{"compound": "BaAs2", "space_group": "#7", "method": "r2SCAN+rVV10", "formation energy relative to the convex hull [meV per atom]": 0.0, "cohesive energy Ec [eV atom⁻¹]": 3.77, "mass per unit volume [g/cm^3]": 5.40}
{"compound": "CuSrP2O7", "space_group": "#14", "system": "T = 300 K", "method": "r2SCAN", "a-axis lattice thermal conductivity [W/(m·K)]": 2.0, "κ_lat (b axis) [W/(m·K)]": 2.6, "lattice thermal conductivity along [001] [W/(m·K)]": 2.6}
{"compound": "PaNi2CaO6", "space_group": "#4", "method": "r2SCAN+U", "opposite-spin valence band edge below the VBM [eV]": 0.12, "spin splitting between the conduction band edges [eV]": 1.33}
{"compound": "KAgTeBr6", "space_group": "P312", "method": "r2SCAN+rVV10", "mean atoms-in-molecules (AIM) basin volume for K [Å3]": 22.2, "mean atoms-in-molecules (AIM) basin volume for Ag [Å3]": 20.0, "mean atoms-in-molecules (AIM) basin volume for Te [Å3]": 19.9, "mean atoms-in-molecules (AIM) basin volume for Br [Å3]": 39.8}
{"compound": "Na2CsAs", "space_group": "#166", "method": "PET-MAD-S 1.6 (machine-learned potential)", "C44 [GPa]": 4.38, "Hill-averaged Poisson ratio": 0.222, "longitudinal wave velocity of the polycrystalline aggregate [km s⁻¹]": 2.920, "S-wave velocity of the polycrystalline material [km s⁻¹]": 1.746, "θD^el [K]": 177.7}
{"compound": "CdCu2GeSe3S", "space_group": "#8", "system": "Se on the S site (SeS), defect formation energy minimized over growth conditions", "method": "r2SCAN with HSE06 band edges", "midgap formation energy [eV]": -0.05}
{"compound": "AlZnAsSe", "space_group": "#160", "system": "Dy-for-Zn substitution (DyZn), defect formation energy minimized over growth conditions", "method": "r2SCAN with HSE06 band edges", "midgap formation energy [eV]": 1.79}
{"compound": "Ti5BaN6", "space_group": "#129", "method": "r2SCAN, from the optical spectrum", "intraband plasma energy ħω_p [eV]": 4.26}
{"compound": "RuAsSe", "space_group": "#4", "system": "N-for-Se substitution (NSe), Wyckoff site 2a, x = 0.16, y = 0.37, z = 0.57", "method": "HSE06", "charge-state transition level (0/+) referenced to the VBM [eV]": 0.38, "charge-state transition level (0/+) under the CBM [eV]": 1.31, "charge-state transition level (−/0) referenced to the VBM [eV]": 0.53, "charge-state transition level (−/0) under the CBM [eV]": 1.16}
{"compound": "SnRu4Sc3(100)", "space_group": "#123", "method": "r2SCAN", "surface formation energy [J/m2]": 1.95}
{"compound": "ZnCoMgLa2", "space_group": "#123", "method": "r2SCAN", "L*": 79, "CIELAB red-green coordinate a*": 3, "CIE b*": 3, "C* value in CIELAB color space": 4}
{"compound": "Rb2CsSiF7(210)", "space_group": "#127", "system": "terminated by Rb over CsF (out of CsSiF), F, 2 F, Si (out of CsSiF) and 2 F, from the bulk band edges", "method": "r2SCAN", "conduction band minimum below the vacuum level [eV]": -0.74}